Simulation summary

delafossite silver cobalt oxide (No. 166) by r²SCAN+U => 4d-projected electron count per Ag site in the occupied bands 9.7, occupied Ag 4d band centre relative to the VBM -3.47 eV, 3d-projected electron count per Co site in the occupied bands 7.2, occupied Co 3d band centre relative to the VBM -2.21 eV, 2p-projected electron count per O site in the occupied bands 5.0, occupied O 2p band centre relative to the VBM -3.90 eV
InGaAs (In fraction 0.4375)/InAlAs (In fraction 0.6875) heterojunction, strained to InP (110) by HSE06+SOC => band offset CBM(In0.6875Al0.3125As) − CBM(In0.4375Ga0.5625As) 0.332 eV, band offset VBM(In0.4375Ga0.5625As) − VBM(In0.6875Al0.3125As) 0.091 eV, theoretical band gap Eg of In0.4375Ga0.5625As 0.601 eV, theoretical band gap Eg of In0.6875Al0.3125As 1.024 eV
NbSe2(0001) (P6_3/mmc)/Pd16S7(110) (I-43m) interface by r²SCAN+rVV10 => minimum interfacial distance 2.36 Å
SbS2 (No. 12) by r²SCAN+D4 => mass per unit volume 4.26 g/cm3, formation energy ΔEcp relative to the most competing phases 9 meV per atom
CeLi2NaCl6 (No. 146) by r²SCAN+U => spontaneous magnetization 0.049 T
Ni4RbAs3 (No. 123) by r2SCAN => bare intraband plasma frequency ħω_p 4.01 eV, lowest principal unscreened plasma frequency 0.68 eV, energy of the lowest-lying plasmon 14.14 eV, plasmonic quality factor −ε1/ε2 at 633 nm 0.54, solar absorptance αs (opaque) 45 %, luminous transmittance T_lum for a 10 nm thin film 40 %
Ga2SiTe(110) surface (No. 122) by r²SCAN+rVV10 => surface ionization energy 5.0 eV
Ag2Yb (No. 227) by PET-OMat-S (machine-learned potential) => isotropic shear modulus μ (Hill approximation) 18.68 GPa, modulus of elasticity (Hill average) 51.81 GPa, second-order elastic constant C11 93.95 GPa, second-order elastic constant C12 67.21 GPa, second-order elastic constant C44 23.38 GPa, isotropic Poisson ratio (VRH) 0.387
SnTiO4 (No. 8) by GW (G0W0 from r²SCAN) => theoretical bandgap energy 4.0 eV
GaAlZnPtSc4 (No. 160) by PET-OMat-S (machine-learned potential) => ΔHf -0.7 eV atom⁻¹
Sc3Fe2Zn (P4/mmm) by r²SCAN+SOC => spin magnetization μ₀M 0.33 T
GaPtGe (No. 216) by r2SCAN => ωp 7.06 eV, √⟨v_F²⟩ 10.4 ×10⁵ m/s, resistivity–mean free path product (ρλ) 10.7 ×10⁻¹⁶ Ω m²
TiGaO3 (No. 147) by HSE06 => theoretical bandgap energy 2.9 eV
ordered Ta0.5Nb0.5Mo2 (No. 65) by r2SCAN => average Bader charge of Ta 0.51 e, average Bader charge of Nb 0.67 e, average Bader charge of Mo -0.29 e
BaGe(AsO4)2 (C2/m), (100) surface, ending in O over O and As by r2SCAN => theoretical surface electronic gap 2.73 eV
C17H13ClN4O (No. 2) by r²SCAN+rVV10 => 2p-projected electron count per C site in the occupied bands 2.7, occupied C 2p band centre relative to the VBM -5.41 eV, 1s-projected electron count per H site in the occupied bands 0.6, occupied H 1s band centre relative to the VBM -6.62 eV, 2p-projected electron count per O site in the occupied bands 5.0, occupied O 2p band centre relative to the VBM -4.49 eV
RuLaBa2O6 (No. 2), Se_O defect (site 3 of 3), substituted fraction x = 1/24 by r²SCAN+D3(BJ)-ATM (remark: not the ground state) => net spin magnetisation per cell 12 μB, highest spin magnetic moment among all atomic sites 1.806 μB
ordered BaZn3Ga0.5Al0.5 (No. 12) by r2SCAN => 4p-projected electron count per Ga site in the occupied bands 3.5, centre of gravity of the occupied Ga 4p states with respect to the Fermi energy -2.42 eV, 3p-projected electron count per Al site in the occupied bands 3.5, centre of gravity of the occupied Al 3p states with respect to the Fermi energy -2.43 eV
ordered ZnS0.4Te0.6 (No. 44) by PBEsol => cell volume per atom 24 Å³/atom
WCs4S5 (No. 4) by r2SCAN => mass per unit volume 3.50 g/cm3, formation energy ΔEcp relative to the most competing phases 40 meV per atom, crystal binding energy relative to isolated atoms 3.73 eV atom⁻¹
Zn5Ag3Ca2 (No. 115) by r2SCAN => cell volume per atom 20 Å³/atom
Fd-3m ZnAl2O4(100) on R-3m NaInSe2(10-14) by r²SCAN+rVV10 => minimum interfacial distance 2.08 Å
Ca2NCl (R-3m), +4.5% shear strain between [1-100] and [11-20] by TPSS => E(ε) − E(0) 5.727 meV per atom, σ_shear 2.102 GPa
AgHgSI (P212121), (010) surface, 3.8 Å film by LDA => surface ionization energy 6.0 eV